Q: What does r²SCAN give for ordered Cs0.5Rb0.5Br3 (P2_1)?
A: The volumetric mass density is 3.72 g/cm^3, the energy relative to competing phases is 6 meV atom⁻¹ and the E_coh per atom is 2.25 eV atom⁻¹.

Task: estimate the r²SCAN result for ZrTlB (P-6m2).
Answer: net magnetic moment μ 0.00 μ_B/atom

Q: What does r²SCAN give for NaLi2YP2 (P-3m1)?
A: The volumetric mass density is 2.95 g/cm^3, the energy relative to competing phases is 10 meV atom⁻¹ and the E_coh per atom is 3.60 eV atom⁻¹.

Q: What does PBEsol give for Pb2SnS2Se (P-3m1)?
A: The VRH shear modulus G is 32.28 GPa, the E_Hill is 81.61 GPa, the C11 is 98.62 GPa, the C12 is 29.66 GPa, the C13 is 44.87 GPa and the C33 is 83.04 GPa.

Task: estimate the r2SCAN+rVV10 result for Cs3Pb2Br2Cl5 (I4/mmm).
Answer: volume 37.9 Å³ per atom

Task: estimate the r2SCAN+rVV10 result for Cs2KBiF6 (I4/m).
Answer: volumetric mass density 4.89 g/cm^3 and E_coh per atom 3.93 eV atom⁻¹

Task: estimate the PBEsol on HSE06 bands with spin–orbit coupling result for 2H-AlP (remark: doubtful).
Answer: 300 K electron mobility averaged over x, y and z 303.0 cm2/V·s, ab-plane electron mobility μ_e at T = 300 K 393.7 cm2/V·s, μ_e along c at 300 K 121.6 cm2/V·s, isotropically averaged hole mobility (T = 300 K) 99.46 cm2/V·s and μ_h in the basal plane at 300 K 110.2 cm2/V·s
Measurements on AlP (zincblende, F-43m) find an electron mobility of 80 cm²/(V s) (300 K, high purity) and an electron mobility of 80 cm²/(V s) (300 K, intrinsic).

Q: What does revPBE+D3(BJ) give for BeSe (P4_2/mnm)?
A: The low-frequency dielectric constant is 7.3.